- B7NSb6 in I-4m2: LDA DOS near EF (about ±0.4 eV) 0.068 states/eV per atom